{"formula": "NaTiS4", "sg": "P21/c", "xc": "r2SCAN+rVV10", "magnetic moment [μB per formula unit]": 0.00}
{"formula": "NbIrSn", "sg": "F-43m", "xc": "r2SCAN", "magnetic moment [μB per formula unit]": 0.00}
{"formula": "BaLaV2O5", "sg": "P4/mmm", "xc": "r2SCAN+D3(BJ)-ATM", "remark": "another spin order may be lower", "magnetic moment [μB per formula unit]": 4.39}
{"formula": "YSnBr", "sg": "P4/nmm", "xc": "r2SCAN", "magnetic moment [μB per formula unit]": 0.00}
{"formula": "Np2O2S", "sg": "P-3m1", "xc": "r2SCAN", "magnetic moment [μB per formula unit]": 0.00}
{"formula": "YIn3Al8Sb12", "sg": "P1", "xc": "HSEsol", "magnetic moment [μB per formula unit]": 0.00}
{"formula": "KTi(SO4)2·H2O", "sg": "P21/m", "xc": "r2SCAN+U", "remark": "the magnetic order is undecided", "magnetic moment [μB per formula unit]": 0.00}
{"formula": "inverse Heusler Fe2CoSi", "xc": "OFR2", "magnetic moment [μB per formula unit]": 5.00}
{"formula": "Tl2USb2S6", "sg": "P-1", "xc": "r2SCAN+rVV10", "magnetic moment [μB per formula unit]": 0.00}
{"formula": "Pd6PH3", "sg": "P4mm", "xc": "r2SCAN", "magnetic moment [μB per formula unit]": 0.00}
{"formula": "Fe7SnAl4", "sg": "P-3m1", "xc": "r2SCAN", "remark": "another spin order may be lower", "magnetic moment [μB per formula unit]": 16.43}
{"formula": "B2 CoAl", "sg": "Pm-3m", "xc": "vdW-DF-cx", "magnetic moment [μB per formula unit]": 0.00}
{"formula": "Mn4GeSi3", "sg": "Pm", "xc": "r2SCAN", "magnetic moment [μB per formula unit]": 0.00}
{"formula": "TiCoNi13Zn8GaAl6", "sg": "Amm2", "xc": "r2SCAN", "remark": "the magnetic order is undecided", "magnetic moment [μB per formula unit]": 2.22}
{"formula": "MnAu6Ag2", "sg": "C2/m", "xc": "LDA", "magnetic moment [μB per formula unit]": 4.21}
{"formula": "NaSnN", "sg": "P63mc", "xc": "r2SCAN+rVV10", "magnetic moment [μB per formula unit]": 0.00}
{"formula": "tin selenohypodiphosphate", "sg": "P21/c", "xc": "r2SCAN+rVV10", "magnetic moment [μB per formula unit]": 0.00}
{"formula": "Mn2Rh2SbAs3", "sg": "Pm", "xc": "PBE", "magnetic moment [μB per formula unit]": 0.00}
{"formula": "Mg4O(AsO4)2", "sg": "P-4m2", "xc": "PBE", "magnetic moment [μB per formula unit]": 0.00}
{"formula": "Sn3Ta5O15", "sg": "P4bm", "xc": "r2SCAN", "magnetic moment [μB per formula unit]": 0.00}
{"formula": "NbCr2", "sg": "P63/mmc", "xc": "r2SCAN", "magnetic moment [μB per formula unit]": 0.00}
{"formula": "Ba3RuFe2O9", "sg": "P-3m1", "xc": "OFR2", "magnetic moment [μB per formula unit]": 10.38}
{"formula": "scheelite potassium perrhenate", "xc": "HSE06", "magnetic moment [μB per formula unit]": 0.00}
{"formula": "KBF4", "sg": "F-43m", "xc": "PBE", "magnetic moment [μB per formula unit]": 0.00}
{"formula": "Ba2YCuS4", "sg": "C2/m", "xc": "r2SCAN", "magnetic moment [μB per formula unit]": 0.00}
{"formula": "SrMgH4", "sg": "Cmc21", "xc": "r2SCAN", "magnetic moment [μB per formula unit]": 0.00}
{"formula": "HfTaNbTiO8", "sg": "Cmm2", "xc": "PBE", "remark": "another spin order may be lower", "magnetic moment [μB per formula unit]": 1.98}
{"formula": "CrFeSb4", "sg": "P2/m", "xc": "HSE12s", "remark": "other calculations of this phase find no net moment", "magnetic moment [μB per formula unit]": 4.37}
{"formula": "Cu9Cd3SnAs3S13", "sg": "R3", "xc": "r2SCAN", "magnetic moment [μB per formula unit]": 0.00}
{"formula": "brownmillerite Sr2In2O5", "xc": "r2SCAN", "magnetic moment [μB per formula unit]": 0.00}
{"formula": "AgBS2", "sg": "I-42d", "xc": "r2SCANh", "magnetic moment [μB per formula unit]": 0.00}
{"formula": "LiIr4Pt2Cu", "sg": "P3m1", "xc": "r2SCAN", "magnetic moment [μB per formula unit]": 0.00}